- TiRuIr6 in P4/mmm: r2SCAN nearest-neighbour Ir–Ir distance 2.68 Å, minimum Ru–Ir interatomic distance 2.70 Å, minimum Ti–Ir interatomic distance 2.72 Å
- Sr8PtAg2 in C2/m: r2SCAN ⟨q_Bader⟩(Sr) 0.94 e, ⟨q_Bader⟩(Pt) -2.87 e, ⟨q_Bader⟩(Ag) -2.34 e
- PuPtH6 in R-3m: r2SCAN imaginary part of the dielectric constant due to interband transitions at 3 eV 1.6, imaginary part of the dielectric constant due to interband transitions at 5 eV 5.4
- La2Pt4AlGe3 in P-4m2: r2SCAN mean atomic volume 19 Å³/atom
- La2Rh4InGa3 in P-4m2: r2SCAN imaginary part of the dielectric constant due to interband transitions at 3 eV 12, imaginary part of the dielectric constant due to interband transitions at 5 eV 5.8
- Cs2NaTlCl4 in P2/m: r2SCAN+rVV10 electron density-of-states effective mass 0.70 m_e, electron effective density of states (Nc) at room temperature 1.5e+19 cm^-3, gap to the next-higher conduction band 0.97 eV, hole mass 1.8 m_e, hole density-of-states effective mass 1.8 m_e, VB effective density of states at room temperature 6.2e+19 cm^-3
- CsPaSe3 in P63/mmc: HSEsol mean atomic volume 34 Å³/atom
- ZrTa3Fe8 in R3m: r2SCAN + SOC MAE per unit volume -0.80 MJ/m³, MAE -0.10 meV per magnetic atom, spin-only saturation magnetization μ₀M_s 1.12 T
- Nb2Se3 in P3m1, free-standing 2D crystal, 2-layer stack: rMS-RPBEl average DOS within approximately ±0.2 eV of the Fermi level 0.463 states/eV per atom
- W3Se4S2 in P-6m2, Se-on-W antisite (SeW), 2h site at (1/3, 2/3, 0.32): r2SCAN+rVV10 with HSE06 band edges (remark: further charges may be stable; The perfect crystal gains by a distortion that a defect or a carrier set off in another calculation, so it is probably unstable at 0 K, and these numbers are for the undistorted form) transition level ε(0/-1) measured from the VBM 1.00 eV, transition level ε(0/-1) measured down from the CBM 0.07 eV
- Sn4Ge2PbSi in Cm: rMS-RPBEl average DOS within approximately ±0.4 eV of the Fermi level 0.098 states/eV per atom
- Sr3Ca7Pd4 in C2/m: r2SCAN ⟨q_Bader⟩(Sr) 1.17 e, ⟨q_Bader⟩(Ca) 0.97 e, ⟨q_Bader⟩(Pd) -2.57 e
- TlBiVI6 in P312: r2SCAN+U+rVV10 total magnetic moment per atom 0.0 μB per atom
- non-crystalline O0.6667Si0.3333, Re incorporated on the Si site (ReSi), arithmetic mean over sites: HSE06 (remark: this method missed its lab check; a learned potential made the glass; HSE06 spreads holes too much in silica) vertical charge transition level above the VBM, charge +2 to +1 2.38 eV, EC − Et, vertical transition +2 → +1 5.12 eV, vertical charge transition level above the VBM, charge +1 to 0 4.95 eV, EC − Et, vertical transition +1 → 0 2.54 eV, vertical charge transition level above the VBM, charge 0 to +1 2.07 eV, EC − Et, vertical transition 0 → +1 5.43 eV
- La4Ga3 in R-3: r2SCAN ρλ along the worst axis 30.0 ×10⁻¹⁶ Ω m²
- Sr2PtAmO6 in P21/c: r2SCAN E_above_hull 0.0 meV per atom, cohesive energy Ec 5.27 eV/atom, density ρ 8.45 g/cm^3, spin-orbit-corrected formation energy per atom -2.468 eV/atom